Computed values

crystal; space group; case; method; remark; result
Au₅Pt; P-62m; -; DFT (PBEsol); -; near-Fermi-level density of states (DOS, window half-width ≈ 0.2 eV) 0.339 states/eV per atom
Pt₆NiRu; I4/mmm; -; DFT-LDA; -; near-Fermi-level density of states (DOS, window half-width ≈ 0.2 eV) 1.561 states/eV per atom
WNb₂Hf₂C₅; R3m; +0.8% biaxial strain in the (0001) plane; vdW-DF-cx; -; near-Fermi-level density of states (DOS, window half-width ≈ 0.2 eV) 0.272 states/eV per atom
(010)-oriented Cu₂Ca₃O₅ surface; Immm; 3.8 Å film; optPBE-vdW; -; near-Fermi-level density of states (DOS, window half-width ≈ 0.2 eV) 0.549 states/eV per atom
Ti2AlN; P63/mmc; +3.38% shear strain between [0001] and [11-20]; DFT (PBEsol); -; "near-Fermi-level density of states (DOS, window half-width ≈ 0.2 eV) 0.456 states/eV per atom; total energy per atom referenced to zero strain 6.186 meV/atom; stress in shear 4.554 GPa"
AlCuW; Imma; -; BEEF-vdW; -; near-Fermi-level density of states (DOS, window half-width ≈ 0.2 eV) 0.334 states/eV per atom
Ga₂TeSe; R-3m; +1.5% shear strain between [11-20] and [1-100]; BEEF-vdW; -; "near-Fermi-level density of states (DOS, window half-width ≈ 0.2 eV) 0.477 states/eV per atom; average vF 8.120 10⁵ m/s; total energy per atom referenced to zero strain 0.408 meV/atom; stress in shear 0.321 GPa"
GePtS₂Te₂; P-3m1; -; DFT-LDA; -; near-Fermi-level density of states (DOS, window half-width ≈ 0.2 eV) 0.594 states/eV per atom
Pb₂Pd₂Sr; P4/nmm; on the lattice of SrPd2Sn2; HSE06 hybrid DFT; -; near-Fermi-level density of states (DOS, window half-width ≈ 0.2 eV) 0.436 states/eV per atom
stannous telluride; Pnma; -2% biaxial strain in the (100) plane; r²SCAN+rVV10; -; "near-Fermi-level density of states (DOS, window half-width ≈ 0.2 eV) 0.032 states/eV per atom; total energy per atom referenced to zero strain 6.286 meV/atom; avg. in-plane stress (+ = tension) -1.538 GPa"
PdRhO₂ delafossite; -; -2.4% uniaxial strain along [0001], other dimensions held; r2SCAN meta-GGA; -; "near-Fermi-level density of states (DOS, window half-width ≈ 0.2 eV) 0.136 states/eV per atom; total energy per atom referenced to zero strain 10.78 meV/atom; axial stress under uniaxial loading (tensile positive) -11.88 GPa"
AlCuRu; Fmmm; -; DFT (PBEsol); -; "near-Fermi-level density of states (DOS, window half-width ≈ 0.2 eV) 0.575 states/eV per atom; polycrystalline shear modulus in the Voigt-Reuss-Hill approximation 48.59 GPa; polycrystalline Young's modulus (Hill) 134.3 GPa; Drude ħω_p (rms average over x, y and z) 3.303 eV; direction-averaged ρλ 15.60 10⁻¹⁶ Ω m²; ν_VRH 0.382"
Nb₄Ti; I4/m; -; r2SCAN meta-GGA; -; near-Fermi-level density of states (DOS, window half-width ≈ 0.2 eV) 1.504 states/eV per atom
Ni₈MoCr; P4/m; -; BEEF-vdW; -; near-Fermi-level density of states (DOS, window half-width ≈ 0.2 eV) 1.232 states/eV per atom
GaCuMg₄; I422; at 8 GPa; WC; -; near-Fermi-level density of states (DOS, window half-width ≈ 0.2 eV) 0.348 states/eV per atom
Sn₂Ag₃Pd₄; C2/m; -; DFT (PBEsol); -; near-Fermi-level density of states (DOS, window half-width ≈ 0.2 eV) 0.296 states/eV per atom
WCo4Al5; P4/mmm; -; BEEF-vdW; -; "near-Fermi-level density of states (DOS, window half-width ≈ 0.2 eV) 0.515 states/eV per atom; spin polarization near EF 22.93 %; largest single-site spin moment (m_max) 0.339 μ_B"
MoCu4; I4/m; on the lattice of MoNi4; DFT-LDA; -; near-Fermi-level density of states (DOS, window half-width ≈ 0.2 eV) 0.906 states/eV per atom
NiB₄; R-3m; -1% biaxial strain in the (0001) plane; SG4; -; "near-Fermi-level density of states (DOS, window half-width ≈ 0.2 eV) 0.166 states/eV per atom; total energy per atom referenced to zero strain 1.917 meV/atom; avg. in-plane stress (+ = tension) -4.170 GPa"
Ag₅Pt₃; R-3m; -; r²SCAN+rVV10; doubtful; near-Fermi-level density of states (DOS, window half-width ≈ 0.2 eV) 0.345 states/eV per atom
ZnAuPd; I4mm; -; MS-PBEl; -; "near-Fermi-level density of states (DOS, window half-width ≈ 0.2 eV) 0.271 states/eV per atom; average vF 9.551 10⁵ m/s"
Zr₂Hf₃Sc; P-62m; -; sX-LDA; -; near-Fermi-level density of states (DOS, window half-width ≈ 0.2 eV) 0.576 states/eV per atom
PdCaP; P6₃/mmc; on the lattice of SrPdP; HSE06 hybrid DFT; -; near-Fermi-level density of states (DOS, window half-width ≈ 0.2 eV) 0.335 states/eV per atom
AlCu₂AgO₄; I-42m; -; DFT (PBEsol); -; "near-Fermi-level density of states (DOS, window half-width ≈ 0.2 eV) 0.320 states/eV per atom; spin polarization near EF -30.79 %; polycrystalline shear modulus in the Voigt-Reuss-Hill approximation 27.08 GPa; polycrystalline Young's modulus (Hill) 75.87 GPa; elastic constant C11 228.2 GPa; elastic constant C12 169.7 GPa"